1. AlSb in F-43m, +3% uniaxial strain along [001], other dimensions held: DFT (PBEsol) strain-induced change in total energy 6.645 meV/atom, uniaxial stress (tension positive) 2.355 GPa
2. rhombohedral NaNCO in R3m, under biaxial strain of -1.5% in the (0001) plane: MACE-MPA-0 (machine-learned potential) strain-induced change in total energy 0.875 meV/atom, mean biaxial stress (tension positive) -0.639 GPa
3. α-quartz SiO2 in P3121, +1% biaxial strain in the (0001) plane, other dimensions held: PET-OMat-S+D3(BJ) (machine-learned potential) strain-induced change in total energy 0.761 meV/atom, mean biaxial stress (tension positive) 0.954 GPa
4. hexagonal ordered Si0.5Sn0.5 in P-6m2, under biaxial strain of -0.8% in the (0001) plane: GFN1-xTB (tight binding) strain-induced change in total energy 1.022 meV/atom, mean biaxial stress (tension positive) -0.752 GPa
5. MoSSe, sheet, -1% biaxial strain in its plane: r2SCAN meta-GGA strain-induced change in total energy 3.342 meV/atom, mean normal membrane stress (tension positive) -1.653 N/m
6. GaAlN2 in P4/mmm, -1.2% biaxial strain in the (001) plane: PET-OMat-S (machine-learned potential) strain-induced change in total energy 3.065 meV/atom, mean biaxial stress (tension positive) -4.660 GPa
7. tetragonal ordered Ge0.75Si0.25 in P-4m2, under biaxial strain of -1.5% in the (001) plane: vdW-DF-cx strain-induced change in total energy 4.290 meV/atom, mean biaxial stress (tension positive) -2.075 GPa
8. monoclinic ordered Co2Si0.75Ge0.25 in Pm, +1.5% (001) biaxial strain, out-of-plane dimension fixed: MACE-MPA-0 (machine-learned potential) strain-induced change in total energy 6.961 meV/atom, mean biaxial stress (tension positive) 6.516 GPa
9. tetragonal potassium tetrabromoplatinate(II) in P4/mmm, under biaxial strain of +1% in the (001) plane: DFT (PBEsol) strain-induced change in total energy 0.502 meV/atom, mean biaxial stress (tension positive) 0.271 GPa
10. ZnTe in F-43m, +3% uniaxial strain along [111]: PET-OMAD-S+D3(BJ) (machine-learned potential) strain-induced change in total energy 6.157 meV/atom, uniaxial stress (tension positive) 2.441 GPa
11. CuAu-ordered GaP0.5As0.5, under biaxial strain of +0.75% in the (001) plane: r2SCAN meta-GGA strain-induced change in total energy 1.025 meV/atom, mean biaxial stress (tension positive) 1.007 GPa
12. orthorhombic cesium peroxide in Immm, +2.4% (001) biaxial strain, out-of-plane dimension fixed: DFT (PBEsol) strain-induced change in total energy 4.301 meV/atom, mean biaxial stress (tension positive) 1.259 GPa
13. trigonal B2NP in P3m1, under biaxial strain of -1.5% in the (0001) plane: DFT (PBE) strain-induced change in total energy 7.357 meV/atom, mean biaxial stress (tension positive) -8.481 GPa
14. LiAlSi in F-43m, +2% biaxial strain in the (110) plane: MACE-MPA-0 (machine-learned potential) strain-induced change in total energy 5.409 meV/atom, mean biaxial stress (tension positive) 2.430 GPa
15. cubic carbon in Fd-3m, under biaxial strain of -2% in the (001) plane: AIREBO (force field) strain-induced change in total energy 17.78 meV/atom, mean biaxial stress (tension positive) -26.20 GPa
16. trigonal ordered ZnS0.5Se0.5 in P3m1, under biaxial strain of +1.6% in the (0001) plane: DFT (PBE) strain-induced change in total energy 3.872 meV/atom, mean biaxial stress (tension positive) 1.986 GPa